When AuBe5-type Ni₅Zr (F-43m, cubic) is calculated with revTPSS, the net magnetic moment is 0.58 μB per formula unit.
We ran r2SCAN meta-GGA on CoMo₂As₃ (Pnma, orthorhombic) and found that its net magnetic moment is 0.00 μB/formula unit.
When Zn₃SiO₆ (C222₁, orthorhombic) is calculated with r2SCAN meta-GGA, the total magnetization is 0.00 μB per formula unit.
When 1T-titanium(IV) telluride (P-3m1, trigonal) is calculated with rev-vdW-DF2, the magnetic moment per formula unit is 0.00 μB.
We ran r2SCAN meta-GGA on Ba2AuScO4 (P4/mmm) and found that its magnetic moment per formula unit is 0.00 μB.
When BaSCNCl (P2₁/m, monoclinic) is calculated with r2SCAN meta-GGA, the magnetic moment is 0.00 μB per formula unit.
We ran HSE06 hybrid DFT on Cs₂SiH₆ (Fm-3m, cubic) and found that its net moment is 0.00 μB/formula unit.
When MnFe3CoPd2Ni (C2/m) is calculated with HISS (remark: another spin order may be lower), the total spin moment per formula unit is 17.12 μB.
When monoclinic Cu₂SiS₃ (Cc, monoclinic) is calculated with r2SCANh, the net moment m per formula unit is 0.00 μ_B.
We ran r2SCAN meta-GGA on MgFe17Hg4Zn4 (P4/m) and found that its magnetic moment is 46.21 μB per formula unit.
We ran r2SCAN meta-GGA on Mg₃Sr₂S₅ (C2/m, monoclinic) and found that its total spin moment per formula unit is 0.00 μB.
When RbBa4O4 (I4/mmm) is calculated with r2SCAN meta-GGA (remark: the magnetic order is undecided), the net moment per formula unit is 0.32 μB.
When FeMg₂O₃ (Cm, monoclinic) is calculated with r2SCAN+U, the total spin moment is 0.00 μB per formula unit.
When Cu₂K₃GeP₃ (Cmcm, orthorhombic) is calculated with r2SCAN meta-GGA, the total magnetization is 0.00 μB per formula unit.
We ran r2SCAN meta-GGA on Cs2NaFeCl6 double perovskite (Fm-3m) (remark: other calculations of this phase find no net moment) and found that its net magnetic moment is 5.0 μB per formula unit.
When Co₂Ca₂N₃ (C2/m, monoclinic) is calculated with DFT (PBEsol), the magnetic moment is 0.01 μB per formula unit.
We ran r2SCAN meta-GGA on InMg₂ (Cmcm, orthorhombic) and found that its total magnetic moment is 0.00 μB/formula unit.
We ran rVV10 on Cu₅Ru₄Co₃ (P3m1, trigonal) (remark: another spin order may be lower) and found that its total magnetization is 5.19 μB per formula unit.
When BeMn2O3 (Imm2) is calculated with DFT (PBEsol) (remark: not the ground state), the net moment is 10.00 μB/formula unit.
When strontium orthoarsenate (R-3m, rhombohedral) is calculated with r2SCAN+rVV10, the total magnetization is 0.00 μB per formula unit.
We ran LAK on Pd₂Fe₅Mn (I4/mmm, tetragonal) (remark: another spin order may be lower) and found that its total magnetic moment per formula unit is 19.00 μB.
When ReZrS₄ (P-6m2, hexagonal) is calculated with r2SCAN meta-GGA (remark: doubtful), the net moment m per formula unit is 0.26 μ_B.
We ran HSE06 hybrid DFT on Y₂NiO₄ (I4/mmm, tetragonal) (remark: other calculations of this phase find no net moment) and found that its net moment m per formula unit is 2.00 μ_B.
We ran r2SCAN meta-GGA on Ba2RhGe (Amm2) and found that its magnetic moment per formula unit is 0.00 μB.